Q: What does PET-OMat-S (machine-learned potential) give for Li₂AgAu [No. 225]?
A: The volume of the unit cell is 249.2 Å³, the number of atoms in the cell is 16 and the volume per atom is 15.58 Å³.

Task: estimate the PBEsol result for Ga₄P₃N [No. 215].
Answer: volume of the unit cell (8 atoms) 140.9 Å³

Q: What does r2SCAN give for RbNaInF₅ [No. 15]?
A: The volume of the unit cell is 570.6 Å³ and the number of formula units Z is 4.

Q: What does r2SCAN give for BaAg₂CuTe₃ [No. 11]?
A: The volume of the unit cell (Z = 2) is 387.0 Å³.

Q: What does HISS give for B19 MoRh [No. 51]?
A: The volume of the unit cell is 56.33 Å³ and the number of formula units Z is 2.

Q: What does LDA give for Te₃Se₄ [No. 12]?
A: The volume of the unit cell (14 atoms) is 405.3 Å³ and the volume per atom is 28.95 Å³.

Task: estimate the r2SCAN result for cubic CaSiO3 perovskite [Pm-3m].
Answer: volume of the unit cell (Z = 1) 45.70 Å³

Q: What does r2SCAN give for WC-type HfS?
A: The volume of the unit cell (Z = 1) is 34.20 Å³ and the volume per atom is 17.10 Å³.

Q: What does PET-OMat-S (machine-learned potential) give for Fe₂Co₃Ga [No. 123]?
A: The volume of the unit cell (6 atoms) is 70.07 Å³ and the volume per atom is 11.68 Å³.

Task: estimate the PBEsol result for Al3PAsSb [Cm].
Answer: volume of the unit cell (12 atoms) 287.5 Å³

Q: What does LDA give for 1T-HfS₂?
A: The volume of the unit cell is 61.93 Å³ and the number of atoms in the cell is 3.

Task: estimate the LDA result for HgZnTe₂ [No. 156].
Answer: volume of the unit cell 122.1 Å³ and number of formula units Z 1

Task: estimate the r2SCAN+rVV10 result for CsRbPd2Te4 [P2/c].
Answer: volume of the unit cell 1123 Å³ and number of formula units Z 4

Q: What does r2SCAN+D3(BJ) give for HfZrTi₂Se₈ [No. 156]?
A: The volume of the unit cell (12 atoms) is 282.8 Å³ and the volume per atom is 23.57 Å³.

Q: What does LDA give for CoNiP [No. 129]?
A: The volume of the unit cell is 63.23 Å³ and the number of formula units Z is 2.

Q: What does PET-OMat-S (machine-learned potential) give for Mn₂FeAl [No. 225] (remark: not the ground state)?
A: The volume of the unit cell is 195.1 Å³ and the number of atoms in the cell is 16.

Q: What does PBEsol give for HfSi2N4 [Cc]?
A: The volume of the unit cell is 296.5 Å³, the number of formula units Z is 4 and the volume per atom is 10.59 Å³.

Q: What does PET-OMat-S (machine-learned potential) give for YTi₂BiO₆ [No. 107]?
A: The volume of the unit cell is 312.6 Å³ and the number of atoms in the cell is 20.

Q: What does MACE-MPA-0 (machine-learned potential) give for CaS₂ [No. 71]?
A: The volume of the unit cell is 142.4 Å³, the number of formula units Z is 2 and the volume per atom is 23.73 Å³.

Task: estimate the r2SCAN result for LiBaSr₃Bi₃O₁₂ [No. 166].
Answer: volume of the unit cell (hexagonal axes) 885.5 Å³ and number of formula units Z 3

Task: estimate the r2SCAN result for Ni₂RuAl₃ [No. 123].
Answer: volume of the unit cell 73.98 Å³, number of atoms in the cell 6 and volume per atom 12.33 Å³

Task: estimate the LDA result for Sc₂PBi [No. 194] (remark: doubtful: it relaxed to a cell whose proportions differ from the given one's by over 8%).
Answer: volume of the unit cell 169.3 Å³ and number of formula units Z 2

Task: estimate the r2SCAN result for TlIrTeO6 [Imma].
Answer: volume of the unit cell (36 atoms) 512.6 Å³ and volume per atom 14.24 Å³

Task: estimate the rev-vdW-DF2 result for TaSSe [R3m].
Answer: volume of the unit cell (hexagonal axes) 186.1 Å³ and number of atoms in the cell 9